First-principles data

Within r2SCAN, the (100) surface plane of Mg2PdF6 in #136 is found to have a surface formation energy of 0.82 J m-2.
ordered Cd0.5Zn0.5S in #160 was studied in PBEsol, where its lowest Γ-point phonon frequency excluding acoustic modes (imaginary reported as negative) equals 52.18 cm^-1.
ordered MgSe0.5S0.5 in #115 was studied in HSE06, where its computed minimum direct energy gap equals 3.83 eV and its computed band gap including spin-orbit coupling equals 3.72 eV.
Within HSE06, Ba2ZnF6 in #139 is found to have a computed E_gap of 7.20 eV.